- calcium gallate (CaGa2O4) (space group Pbcm, no. 57): r²SCAN conventional cell volume (Z = 4) 329.3 Å³
- BaSrCuAs2 (space group Cmc21): BEEF-vdW (remark: doubtful: it relaxed to a cell whose proportions differ from the given one's by over 8%) conventional cell volume 602.7 Å³, number of formula units Z 4
- BaSrAu2Sn (space group Cm, no. 8): PET-MAD-S 1.6 (machine-learned potential) conventional cell volume (30 atoms) 867.9 Å³
- CsLi2UBr6 (space group C2/c, no. 15): r2SCAN+U conventional cell volume (40 atoms) 1581 Å³, volume per atom 39.53 Å³
- NaAlSi (space group P4/nmm, no. 129): rev-vdW-DF2 conventional cell volume 123.8 Å³, number of formula units Z 2
- MnPtAgPb (space group P4/nmm): SevenNet-0 (machine-learned potential) conventional cell volume 151.4 Å³, number of formula units Z 2
- GeCSi10 (space group Cm, no. 8): PET-OMAD-S (machine-learned potential) conventional cell volume (24 atoms) 442.2 Å³
- ordered ZnS0.75Se0.25 (space group Pm, no. 6): PBEsol conventional cell volume 319.2 Å³, number of atoms in the cell 16
- TiSnTe4 (space group P2/m, no. 10): r2SCAN+D3(BJ)-ATM conventional cell volume (6 atoms) 183.2 Å³
- Lu2BrClI4 (space group Pm, no. 6): PET-OMat-S+D3(BJ) (machine-learned potential) conventional cell volume 276.9 Å³, number of formula units Z 1, volume per atom 34.62 Å³
- Ag2ScGaSe4 (space group I-4, no. 82): PBEsol conventional cell volume (Z = 2) 406.9 Å³
- InAl3B2As6 (space group P3m1, no. 156): PBEsol conventional cell volume 244.6 Å³, number of atoms in the cell 12, volume per atom 20.38 Å³
- Co2GaAl (space group P4/mmm): r²SCAN conventional cell volume 45.49 Å³, number of formula units Z 1
- GaBN2 (space group Pmma, no. 51): rev-vdW-DF2 conventional cell volume 95.02 Å³, number of formula units Z 2
- Y2Ag2Ge3 (space group Cmcm): r²SCAN conventional cell volume (Z = 4) 568.7 Å³
- HfSnO4 (space group P-4m2, no. 115): MS2 conventional cell volume 67.21 Å³, number of atoms in the cell 6, volume per atom 11.20 Å³
- Pd2PtF6 (space group P4_2/mnm, no. 136): r²SCAN conventional cell volume (Z = 2) 257.4 Å³, volume per atom 14.30 Å³
- Sr2Pt3Si (space group Pmm2): r²SCAN conventional cell volume 140.4 Å³, number of atoms in the cell 6
- K2AuCuTe2 (space group C2/m, no. 12): PBEsol conventional cell volume 417.8 Å³, number of atoms in the cell 12
- FePd7 (space group I4/mmm, no. 139): r²SCAN conventional cell volume (16 atoms) 234.6 Å³
- ZrCuInBi (space group P4/nmm, no. 129): PBE conventional cell volume 171.6 Å³, number of formula units Z 2, volume per atom 21.45 Å³
- γ-copper(I) chloride: PBEsol conventional cell volume 148.5 Å³, number of formula units Z 4
- TaNbZr2Ti4As4 (space group Amm2, no. 38): PBEsol conventional cell volume 395.1 Å³, number of formula units Z 2
- Cs2HfSe3 (space group Cmcm): r2SCAN+rVV10 conventional cell volume 873.8 Å³, number of atoms in the cell 24, volume per atom 36.41 Å³